Q: What does EAM (force field) give for PdAl2 in Fm-3m?
A: The unit cell volume is 221.5 Å³ and the number of atoms in the cell is 12.

Task: estimate the PBE result for PdBi in #63.
Answer: unit cell volume (8 atoms) 176.0 Å³

Task: estimate the r2SCAN result for AgSbS in #62.
Answer: unit cell volume 325.2 Å³, number of atoms in the cell 12 and volume per atom 27.10 Å³

Q: What does LDA give for RbAu in #225?
A: The unit cell volume is 285.7 Å³ and the number of atoms in the cell is 8.

Task: estimate the SevenNet-l3i5 (machine-learned potential) result for ScGa₂Al₂N₅ in #160.
Answer: unit cell volume (hexagonal axes) 357.2 Å³, number of formula units Z 3 and volume per atom 11.91 Å³

Task: estimate the r2SCAN-L result for ZrAgF₆ in #225.
Answer: unit cell volume 599.9 Å³ and number of formula units Z 4

Q: What does rigid-ion Morse (force field) give for BaSrCaMgSn2O8 in P3m1?
A: The unit cell volume (14 atoms) is 217.0 Å³.

Q: What does r2SCAN give for Ba3ZnNb32O56 in Pm?
A: The unit cell volume (92 atoms) is 1151 Å³.